Simulation summary

In3PAsSb (P1) by PBE → unit cell volume (6 atoms) 183.6 Å³, volume per atom 30.60 Å³
β-quartz germanium oxide by HSE06 → unit cell volume 147.8 Å³, number of formula units Z 3
Be₃Cd₂STe₄ (No. 8) by HSE06 → unit cell volume (20 atoms) 499.0 Å³, volume per atom 24.95 Å³
Gd3CeO4 (Amm2) by SevenNet-0 (machine-learned potential) → unit cell volume 311.7 Å³, number of formula units Z 2
Pb₂AuReO₆ (No. 2) by r2SCAN → unit cell volume (Z = 2) 375.0 Å³, volume per atom 18.75 Å³
VMo2S3Se3 (P3m1) by optB88-vdW → unit cell volume (9 atoms) 177.0 Å³
Lu₃NbO₇ (No. 63) by r2SCAN → unit cell volume 549.1 Å³, number of atoms in the cell 44
Au₉InSn₂ (No. 3) by PBEsol → unit cell volume (Z = 1) 219.7 Å³